DFT results

When AgNi7 in R-3m, no. 166 is calculated with SevenNet-l3i5 (machine-learned potential), the unit cell volume (hexagonal axes) is 283.3 Å³ and the number of formula units Z is 3. When Cs3FeO3 in P21/c, no. 14 is calculated with r2SCAN meta-GGA, the unit cell volume (Z = 4) is 665.0 Å³. When Sc2Co3Ga10 in P4/mbm is calculated with DFT (PBE), the unit cell volume is 462.3 Å³ and the number of atoms in the cell is 30. When NaPd2H2 in P6/mmm, no. 191 is calculated with r2SCAN meta-GGA, the unit cell volume (Z = 1) is 63.05 Å³ and the volume per atom is 12.61 Å³. We ran MACE-MPA-0 (machine-learned potential) on LaBiO2S in P21/m, no. 11 and found that its unit cell volume (10 atoms) is 206.8 Å³. When ordered CaCuSb0.25As0.75 in I4mm, no. 107 is calculated with r2SCAN meta-GGA, the unit cell volume (24 atoms) is 487.5 Å³. We ran r2SCAN meta-GGA on Mg2Sb in P4/nmm, no. 129 and found that its unit cell volume (Z = 2) is 143.5 Å³. When VIrGe in F-43m, no. 216 is calculated with r²SCAN+rVV10, the unit cell volume is 193.3 Å³ and the number of atoms in the cell is 12. When Lu2PbI2 in R-3m, no. 166 is calculated with r²SCAN+rVV10, the unit cell volume (hexagonal axes, 15 atoms) is 504.9 Å³. We ran vdW-DF3-opt2 on ErPO4 in I41/amd and found that its unit cell volume is 280.6 Å³, its number of formula units Z is 4 and its volume per atom is 11.69 Å³. When YCu4Zn in P-6m2, no. 187 is calculated with r2SCAN meta-GGA, the unit cell volume is 89.64 Å³ and the number of atoms in the cell is 6. We ran DFT (PBEsol) on Ba3Bi4O9 in R32 and found that its unit cell volume (hexagonal axes, 48 atoms) is 915.1 Å³. When Si3CSn2 in Imm2, no. 44 is calculated with DFT (PBEsol), the unit cell volume is 244.7 Å³ and the number of formula units Z is 2. We ran r2SCAN meta-GGA on CdSnAsP in P1, no. 1 and found that its unit cell volume is 429.9 Å³, its number of formula units Z is 4 and its volume per atom is 26.87 Å³. When PbBi2S4 in R-3m, no. 166 is calculated with DFT-LDA, the unit cell volume (hexagonal axes, Z = 3) is 521.7 Å³. We ran r2SCAN meta-GGA on AgTe2 in P-421m, no. 113 and found that its unit cell volume (6 atoms) is 178.4 Å³ and its volume per atom is 29.74 Å³. When NaTlO in R-3m, no. 166 is calculated with r²SCAN+rVV10, the unit cell volume (hexagonal axes, 18 atoms) is 330.1 Å³. When Ca7PbPt24O48 in Cmmm, no. 65 is calculated with r2SCAN meta-GGA, the unit cell volume (160 atoms) is 1914 Å³. We ran PET-MAD-S 1.6 (machine-learned potential) on ZrP in Fm-3m and found that its unit cell volume (Z = 4) is 148.8 Å³ and its volume per atom is 18.59 Å³. We ran SevenNet-0 (machine-learned potential) on HfTi2N3 in Immm, no. 71 and found that its unit cell volume (12 atoms) is 124.9 Å³ and its volume per atom is 10.41 Å³. When RhCo2Al4 in R-3m, no. 166 is calculated with vdW-DF2, the unit cell volume (hexagonal axes) is 307.0 Å³ and the number of atoms in the cell is 21. We ran r2SCAN meta-GGA on Y2Rh3Si5 in C2/c, no. 15 and found that its unit cell volume is 650.8 Å³ and its number of atoms in the cell is 40. When Fe5Al3O12 in P1 is calculated with r2SCAN meta-GGA, the unit cell volume is 190.0 Å³ and the number of atoms in the cell is 20. When Ta3Se in Pm-3n, no. 223 is calculated with HSE03, the unit cell volume is 137.1 Å³ and the number of atoms in the cell is 8. When MgZnCr2O8 in P2 is calculated with PET-OMat-S (machine-learned potential), the unit cell volume is 124.8 Å³, the number of formula units Z is 1 and the volume per atom is 10.40 Å³. When AuPtAl4 in Cccm is calculated with PET-OMat-S (machine-learned potential), the unit cell volume is 410.4 Å³ and the number of atoms in the cell is 24. When Nb5Si2 in Cmce, no. 64 is calculated with r2SCAN meta-GGA, the unit cell volume (Z = 20) is 2339 Å³. We ran r2SCAN meta-GGA on CuAl8 in I4/mmm, no. 139 and found that its unit cell volume is 276.5 Å³, its number of formula units Z is 2 and its volume per atom is 15.36 Å³. We ran r²SCAN+U on Na2CoF6 in P42/mnm, no. 136 and found that its unit cell volume (18 atoms) is 229.9 Å³ and its volume per atom is 12.77 Å³. We ran MS0 on Zr3CO in R-3, no. 148 and found that its unit cell volume (hexagonal axes, Z = 6) is 446.0 Å³. We ran PBEsol+D3(BJ) on CsCl-type LuZn and found that its unit cell volume is 38.62 Å³ and its number of atoms in the cell is 2. We ran r2SCAN meta-GGA on Mo3N4 in Pnnm, no. 58 and found that its unit cell volume is 151.9 Å³ and its number of formula units Z is 2.